crystal	symmetry	system	functional	remark	result	measured
LuNi₄P₂	P4₂/mnm	-	r²SCAN	-	states at the Fermi level 0.66 per eV per atom	-
Ru₄Al₃Si	P4/mmm	-	r²SCAN	-	states at the Fermi level per eV per atom of its element (Ru 4d) 1.04; states at the Fermi level per eV per atom of its element (Al 3p) 0.15; states at the Fermi level per eV per atom of its element (Si 3p) 0.099	-
rock salt TbAs	-	electrons in the conduction band	r²SCAN + SOC	The undoped crystal's own electrons and holes change the coefficient by 10 μV/K or more up to 10²⁰ per cm³ at 300 K, up to 10²¹ at 600 K and up to 10²¹ at 900 K, and the second set's often at heavier doping and lower temperature too. Those values hang on the overlap, and on giving electrons and holes the same relaxation time. r2SCAN can close a real gap. In the DFT code and without spin-orbit coupling, HSE06 gives these bands no gap	Seebeck coefficient at 900 K (doping 1e+18 per cm³) -18 μV/K; Seebeck coefficient at 900 K (doping 1e+19 per cm³) -19 μV/K; Seebeck coefficient at 900 K (doping 1e+20 per cm³) -22 μV/K; Seebeck coefficient at 900 K (doping 1e+21 per cm³) -36 μV/K	-
Tl₂Ba₂CaCu₂O₈	I4/mmm	-	r²SCAN+U	-	formation energy -1.75 eV per atom	-
Mn₂Pd₃Ni₃	Pmmm	-	GAM	-	density of states within about 0.2 eV of the Fermi level 0.970 states/eV per atom; spin polarisation near the Fermi level -67.77 %; largest spin moment on one atom 4.011 μB	-
MgAgIn	P-62m	-	r²SCAN	-	states at the Fermi level 0.29 per eV per atom	-
BaGa2Se2S2	Cccm	at 600 K	r²SCAN+rVV10	-	median free path (heat carriers) 13 nm; median speed (heat carriers) 1.9 km/s; median lifetime (heat carriers) 6.8 ps	-
Nb₂O₅	Pnma	-	optB86b-vdW	doubtful: it includes the strain energy of another functional's geometry	formation energy -2.79 eV per atom	Nb2O5 (phase not stated): formation enthalpy -1896.5 kJ/mol
ScP₃O₉	Cc	-	r²SCAN	-	elastic constant (C46) 4.5 GPa	-
α-Ga₄GeO₈	C2/m	-	r²SCANh	-	theoretical band gap 4.10 eV	-
Co(H₃PO₄)₂(H₂PO₄)₂	P-1	-	r²SCAN+U+rVV10 and HSE06	-	electronic permittivity 2.42; ionic permittivity 2.46; refractive index 1.56; birefringence 0.066; reflectance below the gap 0.047; electronic polarisability 22.2 Å³ per formula unit	-
amorphous B₂₇Ta₁₅W₅₈	-	-	r²SCAN	a learned potential made the glass; not converged	thermopower at 300 K -3.4 μV/K	-